r2SCAN+rVV10 gives Fm3̄m Au(100) grown on P3̄m1 Hf₂N₂S(011̄1) (remark: this method failed a lab check: work of separation) an ideal work of separation (W_sep) of 1.20 J m⁻². DFT (r2SCAN) gives ScZn₂Ga₃ (Cmmm, no. 65) an atomic volume of 16.3 A^3/atom. GLLB-SC gives Ge₂Bi₂S₅ (P3̄m1, no. 164) a computed Eg of 1.13 eV. DFT (r2SCAN) gives Ge₃N₄ (P6̄, no. 174) a modulus of elasticity in shear of 73 GPa and a tensile modulus of 175 GPa. Measurements on Ge3N4 (γ, spinel, Fd-3m) find a shear modulus of 141 GPa (nanoindentation). DFT (r2SCAN) predicts that a neutral vacancy on the Co sublattice (VCo) (site 4 of 4) in Fe₈Co₇Ni (I4/mmm, no. 139) (32-atom cell) has a mean outward relaxation of the nearest neighbours around the defect of -0.081 Å and a maximum change in position of a host atom of 0.083 Å. DFT (PBEsol) gives WCoPt (Imm2, no. 44) (-1% uniaxial strain along [010]) a wavenumber of the lowest-lying optical phonon at the Brillouin zone centre (negative if imaginary) of 124.9 cm^-1. r2SCAN+rVV10 predicts that Li₂HgBr₄ (I4̄, no. 82) has a √⟨u²⟩ per Cartesian component for Li at 0 K of 0.099 Å, a √⟨u²⟩ per Cartesian component for Hg at 0 K of 0.051 Å and a √⟨u²⟩ per Cartesian component for Br at 0 K of 0.058 Å. r2SCAN+U gives MnPt₃O₆ (Cmmm, no. 65) a B/G of 2.83, a P-wave velocity VP of 5.46 km/s, a transverse sound velocity of 2.68 km/s, an average sound velocity of 3.01 km/s, a Debye temperature θD of 397 K and a minimum phonon thermal conductivity of 1.2 W m-1 K-1.